Computed values

amorphous La90Ba5Hf5 oxide was studied in r²SCAN+rVV10 (remark: a learned potential made the glass), where its mass density equals 6.186 g/cc, its Young's modulus E equals 70.885 GPa, its mean cation coordination number equals 6.104, its average distance between bonded atoms equals 2.437 angstrom and its formation energy relative to the pure elements equals -3.615 eV/atom.
rhombohedral RuCo3Y4O14 (R-3m, rhombohedral) was studied in r²SCAN+U, where its ρ equals 5.84 g/cc and its decomposition energy ΔEd (compound minus competing phases) equals 39 meV per atom.